## Ba2HfNbO6 (Fm-3m), +2% biaxial strain in the (111) plane
PBEsol+DMFT results
γ: 11.81 mJ/(mol K²)

## Ru4Al3B2 (P4/mmm)
r²SCAN results
ΔE_hull: 0.0 meV/atom
cohesive energy of the solid: 6.01 eV atom⁻¹
DOS at the Fermi level: 0.25 per eV per atom
γ_bare: 5.22 mJ/(mol K²)
mass density: 7.99 g/cc

## AgAu7In2Bi2 (C2/m)
r²SCAN results
ΔE_hull: 84 meV/atom
cohesive energy of the solid: 3.05 eV atom⁻¹
DOS at the Fermi level: 0.38 per eV per atom
γ_bare: 10.8 mJ/(mol K²)
mass density: 13.33 g/cc
heat of formation with spin-orbit effects included: -0.033 eV atom⁻¹

## MnPtGeO6 (P-31c)
r²SCAN+U results
entropy of lattice vibrations at 50 K: 4.5 J/(mol K)
entropy of lattice vibrations at 100 K: 23.4 J/(mol K)
entropy of lattice vibrations at 200 K: 78.3 J/(mol K)
entropy of lattice vibrations at 298 K: 133.2 J/(mol K)
entropy of lattice vibrations at 600 K: 262.8 J/(mol K)
entropy of lattice vibrations at 1000 K: 370.8 J/(mol K)

## V2AlC MAX phase (P63/mmc)
r²SCAN with the coupling to phonons results
r2SCAN electronic specific heat coefficient γ, including any spin-orbit correction: 8.60 mJ/(mol K²)
experimental value: Sommerfeld coefficient = 9.08 mJ/(mol K²) (MAX phase, low-temperature heat capacity)

## ScNb2B6(10-10) slab (P6/mmm), 4.6 Å film
PBEsol+DMFT results
γ: 8.172 mJ/(mol K²)

## Y3ONS2 (C2/m)
r²SCAN results
constant-volume heat capacity (Cv, 50 K): 25.9 J/(mol K)
constant-volume heat capacity (Cv, 100 K): 74.2 J/(mol K)
constant-volume heat capacity (Cv, 200 K): 127.4 J/(mol K)
constant-volume heat capacity (Cv, 298 K): 148.4 J/(mol K)
constant-volume heat capacity (Cv, 600 K): 167.3 J/(mol K)
constant-volume heat capacity (Cv, 1000 K): 171.5 J/(mol K)

## Y3CoCu (C2/m)
r²SCAN results
ΔE_hull: 84 meV/atom
cohesive energy of the solid: 4.26 eV atom⁻¹
DOS at the Fermi level: 0.85 per eV per atom
γ_bare: 10.05 mJ/(mol K²)
mass density: 5.43 g/cc